DFT results

Q: What does r2SCAN+rVV10 give for the sodium dysprosium thulium selenide Na₄Dy₃TmSe₈ (R3̄m)?
A: The ab-plane hole mass is 0.53 m0 and the hole mass parallel to the c-axis is 2.9 m0.

Q: What does r2SCAN+rVV10 give for Sn5S2Br6 (C2/m)?
A: The effective mass of holes in the a direction is 0.54 m0, the hole effective mass along the b axis is 1.9 m0 and the effective mass of holes along c* is 9.8 m0.

Q: What does DFT-r2SCAN give for NaLiZrSe<sub>3</sub> (P2<sub>1</sub>/m)?
A: The hole effective mass along the b axis is 0.22 m0, the [101] hole mass is 1.6 m0 and the effective mass of holes at an angle of 18° to [10−1] is 5.2 m0.